First-principles data

Q: What does r²SCAN give for Ca$_2$RhH$_7$ (R$\bar{3}$m, No. 166)?
A: The V/N is 13.9 Å3/atom.

Task: estimate the GGA-PBE result for Hf2CN (P4/mmm).
Answer: V/N 12.2 Å3/atom